Computed values

We ran WC on matlockite-type BaFCl [P4/nmm, #129] and found that its unit-cell volume (6 atoms) is 136.8 Å³.
We ran r2SCAN meta-GGA on ZnSeO₃ [Pnma, #62] and found that its unit-cell volume (20 atoms) is 229.2 Å³.
We ran r2SCAN meta-GGA on LiTiO2 [Pmmn] and found that its cell volume is 72.32 Å³ and its number of atoms in the cell is 8.
We ran r2SCAN meta-GGA on Pd₃Se₂ [R32, #155] and found that its cell volume V (hexagonal axes) is 283.6 Å³, its number of atoms in the cell is 15 and its volume per atom is 18.90 Å³.
When BaAg₂SiTeS₂Se [Cm, #8] is calculated with SevenNet-0 (machine-learned potential), the cell volume V (Z = 2) is 431.1 Å³.
We ran DFT (PBEsol) on SrCaTi2SnO8 [Cm] and found that its cell volume V (Z = 2) is 345.2 Å³.
When Ag₂CuSbO₄ [P1, #1] is calculated with SevenNet-0 (machine-learned potential), the cell volume V (Z = 1) is 123.3 Å³ and the volume per atom is 15.41 Å³.
When PbF₂ [P4₂/mnm, #136] is calculated with DFT (PBEsol), the unit cell volume (Z = 2) is 121.3 Å³.
When Sc₂C [P3̄m1, #164] is calculated with r2SCAN meta-GGA, the unit cell volume (Z = 1) is 54.27 Å³.
We ran DFT-LDA on AsTe₂ [P3̄m1, #164] and found that its unit cell volume (3 atoms) is 80.07 Å³.
We ran HSE06 hybrid DFT on AlNbO₄ [C2/c, #15] and found that its volume of the conventional unit cell is 224.6 Å³, its number of formula units Z is 4 and its volume per atom is 9.360 Å³.
We ran PET-OMat-S (machine-learned potential) on HfRuSi [P-62m] and found that its conventional cell volume is 141.3 Å³ and its number of formula units Z is 3.
We ran PET-OMat-S (machine-learned potential) on Hf₂Sn [Cmmm, #65] and found that its volume of the unit cell is 261.7 Å³, its number of atoms in the cell is 12 and its volume per atom is 21.81 Å³.
We ran HSE06 hybrid DFT on HgZnSSe [Cm, #8] and found that its unit cell volume (16 atoms) is 391.4 Å³.
When Na₃Cr₄F₁₂ [R3̄, #148] is calculated with r²SCAN+U, the cell volume (hexagonal axes, 57 atoms) is 743.9 Å³.
When Na₃Hg₂In₃Te₈ [P4̄, #81] is calculated with SCAN+rVV10, the cell volume V (16 atoms) is 584.0 Å³.
We ran PET-OMat-S+D3(BJ) (machine-learned potential) on WS₂ [P6₃/mmc, #194] and found that its cell volume V is 105.8 Å³, its number of atoms in the cell is 6 and its volume per atom is 17.63 Å³.
We ran vdW-DF-C09 on Sr₃AsSb [Pm3̄m, #221] and found that its volume of the unit cell is 190.7 Å³ and its number of formula units Z is 1.
We ran r2SCAN meta-GGA on ZrNb2C3 [Immm] and found that its unit cell volume is 141.5 Å³ and its number of atoms in the cell is 12.
We ran r2SCAN meta-GGA on MoAs₂S [P1̄, #2] and found that its cell volume is 655.7 Å³ and its number of atoms in the cell is 32.
When Au₂BiP₂ [C2/m, #12] is calculated with r2SCAN meta-GGA, the unit cell volume is 446.6 Å³, the number of atoms in the cell is 20 and the volume per atom is 22.33 Å³.
When Zr₆NiIn₂ [P6̄2m, #189] is calculated with DFT (PBEsol), the unit cell volume is 187.7 Å³ and the number of atoms in the cell is 9.
We ran r2SCAN meta-GGA on Zr₂Al₃ [Cmcm, #63] and found that its unit cell volume is 373.0 Å³, its number of atoms in the cell is 20 and its volume per atom is 18.65 Å³.
When LaYCuZn [P4mm] is calculated with LAK, the volume of the conventional unit cell (Z = 1) is 100.0 Å³.
We ran DFT (PBEsol) on fluorite-type CoSi2 [Fm-3m] and found that its cell volume (Z = 4) is 151.2 Å³.
We ran BEEF-vdW on TaCu5 [P-62m] and found that its cell volume (6 atoms) is 79.86 Å³.
When YbScAlSi2 [P42/mnm] is calculated with r2SCAN meta-GGA, the volume of the unit cell is 371.4 Å³, the number of formula units Z is 4 and the volume per atom is 18.57 Å³.
We ran CHGNet 0.3.0 (machine-learned potential) on ordered Mg₀.₅Zn₀.₅Se [P6₃mc, #186] and found that its unit-cell volume (8 atoms) is 203.6 Å³.
We ran MACE-MPA-0 (machine-learned potential) on Al₃PtAu₂ [P4/mmm, #123] (remark: doubtful: it relaxed to a cell whose proportions differ from the given one's by over 8%) and found that its volume of the unit cell is 94.41 Å³ and its number of formula units Z is 1.
We ran r2SCAN meta-GGA on BaAu₃Si₂ [Pnma, #62] and found that its volume of the unit cell is 534.7 Å³ and its number of atoms in the cell is 24.
When Nb₂MoNi [P4/mmm, #123] is calculated with PET-OMat-S (machine-learned potential), the cell volume V (Z = 1) is 63.36 Å³.
We ran revTPSS on BaSrTi₂O₆ [Fm3̄m, #225] and found that its cell volume V (40 atoms) is 496.0 Å³.